First-principles data

formula, symmetry, case, functional, surface DD-RSH-CAM ionization potential [eV], surface electron affinity χ calculated with DD-RSH-CAM [eV]
ordered BeSe₀.₅S₀.₅, P4̄m2, (112) surface plane, "DD-RSH-CAM, as a correction to r²SCAN", 6.96, 3.01